compound  space group  functional  remark  result
AgCu2SbTe4  C2/m  r2SCAN  -  unit cell volume (Z = 2) 410.3 Å³
CaO4Zn3  P3m1  MACE-MPA-0 (machine-learned potential)  -  unit cell volume (8 atoms) 110.1 Å³; volume per atom 13.77 Å³
Cu2I3Rb  Cmcm  r2SCAN  -  unit cell volume 833.5 Å³; number of formula units Z 4; volume per atom 34.73 Å³
SnS  F-43m  PET-MAD-S 1.6 (machine-learned potential)  -  unit cell volume (8 atoms) 271.3 Å³; volume per atom 33.91 Å³
AlV  Cmmm  optB88-vdW  -  unit cell volume (4 atoms) 56.73 Å³
AlN3Sc2  I4/mmm  PBE  -  unit cell volume (Z = 2) 128.0 Å³
Au2Ca3La  P21/m  r2SCAN  -  unit cell volume (12 atoms) 353.3 Å³; volume per atom 29.44 Å³
KNbS2  P21/m  r2SCAN  -  unit cell volume 165.1 Å³; number of atoms in the cell 8
Au8Mg9PtSn9  I-4m2  r2SCAN  -  unit cell volume 1194 Å³; number of atoms in the cell 54; volume per atom 22.11 Å³
CsPd2H  Fd-3m  LDA  -  unit cell volume (Z = 8) 555.0 Å³
InLiTe2  P3m1  PBEsol  -  unit cell volume 128.0 Å³; number of atoms in the cell 4
Ge3Se4Sn  Cm  vdW-DF-cx  -  unit cell volume 392.3 Å³; number of atoms in the cell 16; volume per atom 24.52 Å³
BaCu2As4  Fddd  r2SCAN  -  unit cell volume 1247 Å³; number of formula units Z 8
Sc6SiAs2Se3  C2/m  r2SCAN  -  unit cell volume 493.0 Å³; number of atoms in the cell 24
CaMgSe3Sr  C2/c  LDA  -  unit cell volume (Z = 4) 585.3 Å³
CrMnS2  P4/mmm  SevenNet-l3i5 (machine-learned potential)  -  unit cell volume (4 atoms) 64.62 Å³
LaVZn2  P4/mmm  PET-OMat-S (machine-learned potential)  not the ground state  unit cell volume (Z = 1) 79.75 Å³
GeSeSnTe  R3m  LDA  -  unit cell volume (hexagonal axes) 621.5 Å³; number of formula units Z 6
GeSbSi6  R3  PBEsol  -  unit cell volume (hexagonal axes, Z = 3) 473.1 Å³
AlB2-type TiB2  P6/mmm  r2SCAN  -  unit cell volume (Z = 1) 25.54 Å³
zincblende BP  F-43m  WC  -  unit cell volume (Z = 4) 92.51 Å³; volume per atom 11.56 Å³
LiInO2  P41212  r2SCAN  -  unit cell volume (16 atoms) 215.0 Å³
CuF6Ge  P-31c  r2SCAN  -  unit cell volume 180.3 Å³; number of atoms in the cell 16
BiGeMo  P-4m2  r2SCAN+rVV10  -  unit cell volume 1661 Å³; number of formula units Z 26
CGePbSi  P3m1  PET-OMAD-S (machine-learned potential)  -  unit cell volume (8 atoms) 157.6 Å³
Ga5AsSb4  Imm2  PBEsol  -  unit cell volume 545.8 Å³; number of atoms in the cell 20
fluorite-type Al2Cu  -  EAM (force field)  -  unit cell volume (Z = 4) 204.2 Å³
Ir2MnGa  Fm-3m  r2SCAN  -  unit cell volume (Z = 4) 221.8 Å³
BGaP2  P-4m2  PBEsol+D3(BJ)  -  unit cell volume 60.41 Å³; number of atoms in the cell 4; volume per atom 15.10 Å³
Ca2O6PbZr  P21/c  r2SCAN  -  unit cell volume (20 atoms) 265.0 Å³
Mg3La3Pd2In  P-62m  r2SCAN  -  unit cell volume (9 atoms) 227.2 Å³; volume per atom 25.24 Å³
RhSb3  Im-3  PBEsol  -  unit cell volume 790.9 Å³; number of formula units Z 8; volume per atom 24.72 Å³